Task: estimate the BEEF-vdW result for Sc9HfZr2 (Immm).
Answer: DOS near EF (about ±0.4 eV) 1.562 states/eV per atom and mixing energy relative to Sc3Zr and Sc3Hf in the I4/mmm structure 0.161 meV/atom

Task: estimate the hybrid DFT (HSE06) result for the O(i)^{0} defect in SnSi5C6 (Pmm2) (calculated in a cell of 48 atoms).
Answer: maximum change in position of a host atom 0.423 Å

Q: What does rVV10 give for a two-dimensional crystal of Bi5SbSe3Te6 (Cm) (1 layer thick) (remark: doubtful)?
A: The surface electron affinity (EA) is 4.90 eV.

Q: What does DFT (PBEsol) give for MoRhP (P-62m)?
A: The stiffness matrix element C33 is 411.0 GPa, the stiffness matrix element C44 is 146.7 GPa, the Poisson's ratio (Voigt–Reuss–Hill average) is 0.301, the polycrystalline longitudinal elastic wave velocity vl is 6.759 km/s, the polycrystalline transverse sound velocity is 3.606 km/s and the elastic Debye temperature θD is 505.2 K.